First-principles data

| formula | space group | case | method | remark | result |
|---|---|---|---|---|---|
| T2-MgAl2C2 | P-3m1 | Mg on Al's site, in the growth that favours it most | r²SCAN with HSE06 band edges | further charges may be stable | energy of formation for net charge 0 with the electron chemical potential at the VBM 1.93 eV; energy of formation for net charge -1 with the electron chemical potential at the VBM 2.17 eV |
| Al₂SiTe | I-42d | N(Te), at the chemical potential limit most favorable to the defect | r²SCAN+rVV10 with HSE06 band edges | - | energy of formation for net charge 0 with the electron chemical potential at the VBM 3.88 eV; energy of formation for net charge -1 with the electron chemical potential at the VBM 3.93 eV |
| MgCd₂S₃ | Imm2 | vanadium substituting for Mg, at the chemical potential limit most favorable to the defect | r²SCAN with HSE06 band edges | - | energy of formation for net charge +3 with the electron chemical potential at the VBM -1.20 eV; energy of formation for net charge +2 with the electron chemical potential at the VBM -1.22 eV; energy of formation for net charge +1 with the electron chemical potential at the VBM -0.92 eV; energy of formation for net charge 0 with the electron chemical potential at the VBM 1.19 eV; energy of formation for net charge -1 with the electron chemical potential at the VBM 4.81 eV |
| pyrochlore Sc2Si2O7 | Fd-3m | interstitial Sc, in the growth that favours it most | r²SCAN with HSE06 band edges | further charges may be stable | energy of formation for net charge +3 with the electron chemical potential at the VBM -4.10 eV; energy of formation for net charge +2 with the electron chemical potential at the VBM -0.32 eV; energy of formation for net charge +1 with the electron chemical potential at the VBM 3.69 eV |
| LaTa₃O₉ | Pnma | F(O), 4c site (0.44, 0.25, 0.52), most favorable growth conditions for this defect | r²SCAN with HSE06 band edges | further charges may be stable | energy of formation for net charge +1 with the electron chemical potential at the VBM -3.08 eV |
| 2H-SiC | P6₃mc | N(C), at the chemical potential limit most favorable to the defect | r²SCAN with HSE06 band edges | further charges may be stable | energy of formation for net charge +1 with the electron chemical potential at the VBM -1.16 eV; energy of formation for net charge 0 with the electron chemical potential at the VBM 1.95 eV |
| Ag₂CuAsSe₄ | I-4 | V(Se), at the chemical potential limit most favorable to the defect | r²SCAN+rVV10 with HSE06 band edges | further charges may be stable | energy of formation for net charge 0 with the electron chemical potential at the VBM 0.86 eV |
| C7H6Cl2N4 | P21/c | N vacancy, site 4e at 0.23 0.74 0.64, in equilibrium with the phases into which the crystal would decompose | r²SCAN+rVV10 with HSE06 band edges | - | energy of formation for net charge +1 with the electron chemical potential at the VBM 0.21 eV; energy of formation for net charge 0 with the electron chemical potential at the VBM 0.60 eV; energy of formation for net charge -1 with the electron chemical potential at the VBM 3.69 eV |
| MgHgSn2P4 | I-4 | Hg vacancy, in the growth that favours it most | r²SCAN+rVV10 with HSE06 band edges | further charges may be stable | energy of formation for net charge +2 with the electron chemical potential at the VBM 1.39 eV; energy of formation for net charge +1 with the electron chemical potential at the VBM 1.80 eV; energy of formation for net charge 0 with the electron chemical potential at the VBM 2.42 eV; energy of formation for net charge -2 with the electron chemical potential at the VBM 3.57 eV |
| SrAl₂S₄ | Fddd | Si(Al), Wyck. 32h, x/a = 0.12, y/b = 0.26, z/c = 0.75, allowed chemical potentials that minimize the defect's E_f | r²SCAN with HSE06 band edges | further charges may be stable | energy of formation for net charge +1 with the electron chemical potential at the VBM -2.07 eV; energy of formation for net charge 0 with the electron chemical potential at the VBM 1.67 eV; energy of formation for net charge -1 with the electron chemical potential at the VBM 4.99 eV; energy of formation for net charge -2 with the electron chemical potential at the VBM 9.79 eV; energy of formation for net charge -3 with the electron chemical potential at the VBM 14.50 eV |
| Pb(OH)I | Pnma | N on O's site, in equilibrium with the phases into which the crystal would decompose | r²SCAN with HSE06 band edges | - | energy of formation for net charge +3 with the electron chemical potential at the VBM 2.35 eV; energy of formation for net charge +2 with the electron chemical potential at the VBM 1.78 eV; energy of formation for net charge +1 with the electron chemical potential at the VBM 2.46 eV; energy of formation for net charge 0 with the electron chemical potential at the VBM 3.20 eV; energy of formation for net charge -1 with the electron chemical potential at the VBM 4.09 eV |
| CaAlTaO5 | C2/c | Al on Ta's site, in the growth that favours it most | r²SCAN with HSE06 band edges | - | energy of formation for net charge -1 with the electron chemical potential at the VBM 4.36 eV; energy of formation for net charge -2 with the electron chemical potential at the VBM 6.34 eV |
| CdGa₄P₄S | R3m | Mg(Ga), lattice site 3a (0 0 0.59), growth environment most favourable for its incorporation | r²SCAN with HSE06 band edges | - | energy of formation for net charge 0 with the electron chemical potential at the VBM 1.59 eV; energy of formation for net charge -1 with the electron chemical potential at the VBM 1.65 eV |
| Ba₂YGaTe₅ | Cmc2₁ | F(Te), lattice site 4a (0 0.35 0.68), growth environment most favourable for its incorporation | r²SCAN+rVV10 with HSE06 band edges | - | energy of formation for net charge +1 with the electron chemical potential at the VBM 0.60 eV; energy of formation for net charge 0 with the electron chemical potential at the VBM 1.67 eV |
| Ta₂FePtSn₂ | I-42d | V(Ta), at the chemical potential limit most favorable to the defect | r²SCAN with HSE06 band edges | - | energy of formation for net charge 0 with the electron chemical potential at the VBM 3.03 eV; energy of formation for net charge -1 with the electron chemical potential at the VBM 3.54 eV; energy of formation for net charge -2 with the electron chemical potential at the VBM 3.79 eV; energy of formation for net charge -3 with the electron chemical potential at the VBM 4.19 eV |
| In4AsP3 | P-43m | P vacancy, in the growth that favours it most | r²SCAN+rVV10 with HSE06 band edges | - | energy of formation for net charge +3 with the electron chemical potential at the VBM 1.31 eV; energy of formation for net charge +2 with the electron chemical potential at the VBM 1.52 eV; energy of formation for net charge +1 with the electron chemical potential at the VBM 1.30 eV; energy of formation for net charge 0 with the electron chemical potential at the VBM 2.09 eV; energy of formation for net charge -1 with the electron chemical potential at the VBM 2.67 eV; energy of formation for net charge -2 with the electron chemical potential at the VBM 4.41 eV |
| YAl3N4 | Cm | interstitial Ni, in the growth that favours it most | r²SCAN with HSE06 band edges | further charges may be stable | energy of formation for net charge +4 with the electron chemical potential at the VBM -1.22 eV; energy of formation for net charge +3 with the electron chemical potential at the VBM -1.45 eV; energy of formation for net charge +2 with the electron chemical potential at the VBM -1.06 eV; energy of formation for net charge +1 with the electron chemical potential at the VBM 0.19 eV; energy of formation for net charge 0 with the electron chemical potential at the VBM 1.92 eV |
| HoCuS₂ | Pnma | Cl(S), 4c site (0.3, 0.25, 0.26), most favorable growth conditions for this defect | r²SCAN with HSE06 band edges | further charges may be stable | energy of formation for net charge +1 with the electron chemical potential at the VBM -0.45 eV; energy of formation for net charge -1 with the electron chemical potential at the VBM 4.67 eV; energy of formation for net charge -3 with the electron chemical potential at the VBM 10.76 eV |
| NaCl-type BaSe | - | K(Ba), at the chemical potential limit most favorable to the defect | r²SCAN+rVV10 with HSE06 band edges | further charges may be stable | energy of formation for net charge +1 with the electron chemical potential at the VBM 1.50 eV; energy of formation for net charge 0 with the electron chemical potential at the VBM 0.96 eV; energy of formation for net charge -1 with the electron chemical potential at the VBM 1.32 eV |
| c-In₂O₃ | - | Si(In), lattice site 8a (0 0 0), growth environment most favourable for its incorporation | r²SCAN with HSE06 band edges | further charges may be stable | energy of formation for net charge +1 with the electron chemical potential at the VBM -1.32 eV; energy of formation for net charge 0 with the electron chemical potential at the VBM 1.25 eV |
| Ca5P8 | C2/m | S on P's site, site 4i at 0.28 0 0.74, in the growth that favours it most | r²SCAN with HSE06 band edges | - | energy of formation for net charge +1 with the electron chemical potential at the VBM 0.12 eV; energy of formation for net charge -1 with the electron chemical potential at the VBM 2.85 eV |
| TiSn₃O₈ | Immm | Cl(O), 8m position, fractional coordinates 0.24, 0, 0.19, growth conditions minimizing the defect's E_f | r²SCAN with HSE06 band edges | further charges may be stable | energy of formation for net charge 0 with the electron chemical potential at the VBM 2.71 eV |
| CuHg₂AlSe₄ | I-4 | V(Al), at the chemical potential limit most favorable to the defect | r²SCAN+rVV10 with HSE06 band edges | further charges may be stable | energy of formation for net charge 0 with the electron chemical potential at the VBM 2.11 eV; energy of formation for net charge -1 with the electron chemical potential at the VBM 2.26 eV; energy of formation for net charge -2 with the electron chemical potential at the VBM 2.88 eV; energy of formation for net charge -3 with the electron chemical potential at the VBM 3.40 eV |
| tetragonal BaTiO₃ | P4mm | Naᵢ, at the chemical potential limit most favorable to the defect | r²SCAN with HSE06 band edges | By its imaginary polar vibration the perfect crystal would distort at 0 K, and these numbers are for the undistorted form | energy of formation for net charge 0 with the electron chemical potential at the VBM 3.24 eV |